DFT results

According to r2SCAN+rVV10 shifted to the HSE06 gap, YBiO2I2 in P4mm has a long-wavelength index of refraction of 2.40, an ε_inf of 5.77, a refractive index at a wavelength of 589 nm of 2.53, an optical birefringence (λ → ∞) of 0.162, an optical birefringence at 589 nm of 0.198 and an Abbe number of 14.